Simulation summary

Crystal; Space group; Method; Cell volume V [Å³]; Number of atoms in the cell
sodium zinc arsenate; I-4; PBEsol; 201.1; 14